Simulation summary

formula & symmetry & case & theory & peak p-type ZT at 600 K with the lattice thermal conductivity scaled from 300 K \\
\hline
monoclinic CuZn2Au3Si2Te8 & P2 & - & derived from AMSET without the carriers' screening of phonons (r²SCAN's bands fitted to HSE06's, with spin-orbit coupling), and from the phonons' Boltzmann equation (r²SCAN) & 0.48 \\
pyrite-type CdS2 & Pa-3 & - & derived from AMSET without the carriers' screening of phonons (r²SCAN's bands fitted to HSE06's, with spin-orbit coupling), and from the phonons' Boltzmann equation (r²SCAN) & 0.478 \\
orthorhombic Mg4TeSe2S & Pmn2_1 & temperature: 300 & derived from AMSET without the carriers' screening of phonons (r²SCAN's bands fitted to HSE06's, with spin-orbit coupling), and from the phonons' Boltzmann equation (r²SCAN) & 0.0334 \\